Task: estimate the HSE06+SOC result for electrons in the conduction band of CuGaSnSe4 (I-4).
Answer: (PF/τ)_max (300 K, abs(S) ≥ 100 μV/K) 1.6 ×10¹⁰ W/(m K² s) and (PF/τ)_max (600 K, abs(S) ≥ 100 μV/K) 14 ×10¹⁰ W/(m K² s)

Q: What does r2SCAN+SOC give for hole-type charge carriers in TiGeTe4 (Cmc2_1) (remark: The undoped crystal's own electrons and holes change the coefficient by 10 μV/K or more up to 10¹⁸ per cm³ at 300 K, up to 10¹⁹ at 600 K and up to 10²⁰ at 900 K, and the second set's often at heavier doping and lower temperature too. Those values hang on the gap, and on giving electrons and holes the same relaxation time. r2SCAN usually makes a gap too narrow)?
A: The largest ratio of power factor to scattering time at room temperature is 6.1 ×10¹⁰ W/(m K² s), the largest ratio of power factor to scattering time at 600 K is 16 ×10¹⁰ W/(m K² s) and the largest ratio of power factor to scattering time at 900 K is 25 ×10¹⁰ W/(m K² s).

Task: estimate the r2SCAN+SOC result for hole-type charge carriers in Na2Mg2RuH8 (Pbam) (remark: The holes are so heavy that they may hop rather than move in bands, which the calculation assumes).
Answer: largest ratio of power factor to scattering time at room temperature 6.2 ×10¹⁰ W/(m K² s), largest ratio of power factor to scattering time at 600 K 7.3 ×10¹⁰ W/(m K² s) and largest ratio of power factor to scattering time at 900 K 7.5 ×10¹⁰ W/(m K² s)

Task: estimate the r2SCAN+SOC result for holes in InSnSbSe (R3m) (remark: The undoped crystal's own electrons and holes change the coefficient by 10 μV/K or more up to 10²⁰ per cm³ at 300 K, up to 10²⁰ at 600 K and up to 10²¹ at 900 K, and the second set's often at heavier doping and lower temperature too. Those values hang on the overlap, and on giving electrons and holes the same relaxation time. r2SCAN can close a real gap. HSE06 gives these bands no gap).
Answer: largest ratio of power factor to scattering time at room temperature 4.3 ×10¹⁰ W/(m K² s), largest ratio of power factor to scattering time at 600 K 13 ×10¹⁰ W/(m K² s) and largest ratio of power factor to scattering time at 900 K 22 ×10¹⁰ W/(m K² s)

Q: What does r2SCAN+SOC give for hole-type charge carriers in CuAu2InO6 (C2/c) (remark: The undoped crystal's own electrons and holes change the coefficient by 10 μV/K or more up to 10¹⁹ per cm³ at 600 K and up to 10²⁰ at 900 K, and the second set's often at heavier doping and lower temperature too. Those values, of which some even have their sign reversed, hang on the gap, and on giving electrons and holes the same relaxation time. r2SCAN usually makes a gap too narrow. HSE06 gives these bands a gap of 1.81 eV; The holes are so heavy that they may hop rather than move in bands, which the calculation assumes)?
A: The largest ratio of power factor to scattering time at room temperature is 13 ×10¹⁰ W/(m K² s), the largest ratio of power factor to scattering time at 600 K is 21 ×10¹⁰ W/(m K² s) and the largest ratio of power factor to scattering time at 900 K is 25 ×10¹⁰ W/(m K² s).

Q: What does r2SCAN+SOC give for hole-type charge carriers in Ru2SbAs3 (Pm) (remark: The undoped crystal's own electrons and holes change the coefficient by 10 μV/K or more up to 10¹⁹ per cm³ at 600 K and up to 10²⁰ at 900 K, and the second set's often at heavier doping and lower temperature too. Those values hang on the gap, and on giving electrons and holes the same relaxation time. r2SCAN usually makes a gap too narrow. HSE06 gives these bands a gap of 0.64 eV)?
A: The largest ratio of power factor to scattering time at room temperature is 19 ×10¹⁰ W/(m K² s), the largest ratio of power factor to scattering time at 600 K is 52 ×10¹⁰ W/(m K² s) and the largest ratio of power factor to scattering time at 900 K is 82 ×10¹⁰ W/(m K² s).

Q: What does r2SCAN+SOC give for hole-type charge carriers in CuHg2BSe4 (I-4) (remark: The undoped crystal's own electrons and holes change the coefficient by 10 μV/K or more up to 10¹⁹ per cm³ at 300 K, up to 10²⁰ at 600 K and up to 10²⁰ at 900 K, and the second set's often at heavier doping and lower temperature too. Those values, of which some even have their sign reversed, hang on the gap, and on giving electrons and holes the same relaxation time. r2SCAN usually makes a gap too narrow)?
A: The largest ratio of power factor to scattering time at room temperature is 14 ×10¹⁰ W/(m K² s), the largest ratio of power factor to scattering time at 600 K is 42 ×10¹⁰ W/(m K² s) and the largest ratio of power factor to scattering time at 900 K is 60 ×10¹⁰ W/(m K² s).

Q: What does r2SCAN+SOC give for electrons in Al2SbAs (P-4m2)?
A: The largest ratio of power factor to scattering time at room temperature is 4.7 ×10¹⁰ W/(m K² s), the largest ratio of power factor to scattering time at 600 K is 19 ×10¹⁰ W/(m K² s) and the largest ratio of power factor to scattering time at 900 K is 44 ×10¹⁰ W/(m K² s).

Q: What does HSE06+SOC give for hole-type charge carriers in YGaO3 (C2/c)?
A: The largest ratio of power factor to scattering time at room temperature is 8.0 ×10¹⁰ W/(m K² s), the largest ratio of power factor to scattering time at 600 K is 15 ×10¹⁰ W/(m K² s) and the largest ratio of power factor to scattering time at 900 K is 18 ×10¹⁰ W/(m K² s).

Task: estimate the HSE06+SOC result for electrons in the conduction band of SiTe (silicon monotelluride) (Cmc2_1).
Answer: (PF/τ)_max (600 K, abs(S) ≥ 100 μV/K) 16 ×10¹⁰ W/(m K² s) and (PF/τ)_max (900 K, abs(S) ≥ 100 μV/K) 28 ×10¹⁰ W/(m K² s)

Task: estimate the HSE06+SOC result for electrons in the conduction band of Sr4Bi2O (I4mm).
Answer: (PF/τ)_max (300 K, abs(S) ≥ 100 μV/K) 2.4 ×10¹⁰ W/(m K² s), (PF/τ)_max (600 K, abs(S) ≥ 100 μV/K) 8.4 ×10¹⁰ W/(m K² s) and (PF/τ)_max (900 K, abs(S) ≥ 100 μV/K) 27 ×10¹⁰ W/(m K² s)

Q: What does HSE06+SOC give for electrons in the conduction band of In3AsTeSe2 (Cm)?
A: The largest ratio of power factor to scattering time at room temperature is 1.3 ×10¹⁰ W/(m K² s), the largest ratio of power factor to scattering time at 600 K is 4.6 ×10¹⁰ W/(m K² s) and the largest ratio of power factor to scattering time at 900 K is 12 ×10¹⁰ W/(m K² s).

Q: What does HSE06+SOC give for electrons in the conduction band of Al2Se3 (aluminium selenide) (Cc)?
A: The (PF/τ)_max (300 K, abs(S) ≥ 100 μV/K) is 2.0 ×10¹⁰ W/(m K² s).

Task: estimate the r2SCAN+SOC result for electrons in the conduction band of C2H8NNaO6P2 (P-1).
Answer: largest ratio of power factor to scattering time at room temperature 3.7 ×10¹⁰ W/(m K² s), largest ratio of power factor to scattering time at 600 K 11 ×10¹⁰ W/(m K² s) and largest ratio of power factor to scattering time at 900 K 18 ×10¹⁰ W/(m K² s)

Task: estimate the r2SCAN+SOC result for hole-type charge carriers in CsSn2Cl5 (I4/mcm).
Answer: largest ratio of power factor to scattering time at room temperature 11 ×10¹⁰ W/(m K² s), largest ratio of power factor to scattering time at 600 K 14 ×10¹⁰ W/(m K² s) and largest ratio of power factor to scattering time at 900 K 14 ×10¹⁰ W/(m K² s)

Task: estimate the r2SCAN+SOC result for electrons in the conduction band of stannite Cu2HgSnTe4 (remark: The undoped crystal's own electrons and holes change the coefficient by 10 μV/K or more up to 10¹⁹ per cm³ at 300 K, up to 10²⁰ at 600 K and up to 10²⁰ at 900 K, and the second set's often at heavier doping and lower temperature too. Those values hang on the overlap, and on giving electrons and holes the same relaxation time. r2SCAN can close a real gap. HSE06 gives these bands a gap of 0.19 eV).
Answer: largest ratio of power factor to scattering time at room temperature 2.2 ×10¹⁰ W/(m K² s), largest ratio of power factor to scattering time at 600 K 8.2 ×10¹⁰ W/(m K² s) and largest ratio of power factor to scattering time at 900 K 16 ×10¹⁰ W/(m K² s)

Task: estimate the HSE06+SOC result for electrons in ZrBeSi (P63/mmc).
Answer: largest ratio of power factor to scattering time at room temperature 15 ×10¹⁰ W/(m K² s), largest ratio of power factor to scattering time at 600 K 44 ×10¹⁰ W/(m K² s) and largest ratio of power factor to scattering time at 900 K 61 ×10¹⁰ W/(m K² s)

Q: What does HSE06+SOC give for hole-type charge carriers in SrTa2O3(PO4)2 (R-3m)?
A: The largest ratio of power factor to scattering time at room temperature is 29 ×10¹⁰ W/(m K² s), the largest ratio of power factor to scattering time at 600 K is 33 ×10¹⁰ W/(m K² s) and the largest ratio of power factor to scattering time at 900 K is 36 ×10¹⁰ W/(m K² s).

Task: estimate the HSE06+SOC result for electrons in the conduction band of TaVO5 (Pnma).
Answer: (PF/τ)_max (300 K, abs(S) ≥ 100 μV/K) 4.2 ×10¹⁰ W/(m K² s)

Task: estimate the HSE06+SOC result for electrons in the conduction band of Sr6P3N (R-3).
Answer: largest ratio of power factor to scattering time at room temperature 2.0 ×10¹⁰ W/(m K² s), largest ratio of power factor to scattering time at 600 K 5.5 ×10¹⁰ W/(m K² s) and largest ratio of power factor to scattering time at 900 K 9.7 ×10¹⁰ W/(m K² s)

Q: What does r2SCAN+SOC give for hole-type charge carriers in K(NH3)2NH2 (C222_1) (remark: The holes are so heavy that they may hop rather than move in bands, which the calculation assumes)?
A: The largest ratio of power factor to scattering time at room temperature is 14 ×10¹⁰ W/(m K² s), the largest ratio of power factor to scattering time at 600 K is 15 ×10¹⁰ W/(m K² s) and the largest ratio of power factor to scattering time at 900 K is 14 ×10¹⁰ W/(m K² s).

Task: estimate the HSE06+SOC result for holes in SrAgSF (P4/nmm).
Answer: largest ratio of power factor to scattering time at room temperature 18 ×10¹⁰ W/(m K² s), largest ratio of power factor to scattering time at 600 K 31 ×10¹⁰ W/(m K² s) and largest ratio of power factor to scattering time at 900 K 41 ×10¹⁰ W/(m K² s)

Task: estimate the HSE06+SOC result for electrons in the conduction band of BaInTaO5 (C2/c).
Answer: largest ratio of power factor to scattering time at room temperature 2.9 ×10¹⁰ W/(m K² s), largest ratio of power factor to scattering time at 600 K 7.7 ×10¹⁰ W/(m K² s) and largest ratio of power factor to scattering time at 900 K 13 ×10¹⁰ W/(m K² s)

Q: What does HSE06+SOC give for hole-type charge carriers in LaAl3(BO3)4 (R32)?
A: The largest ratio of power factor to scattering time at room temperature is 4.6 ×10¹⁰ W/(m K² s), the largest ratio of power factor to scattering time at 600 K is 7.5 ×10¹⁰ W/(m K² s) and the largest ratio of power factor to scattering time at 900 K is 8.7 ×10¹⁰ W/(m K² s).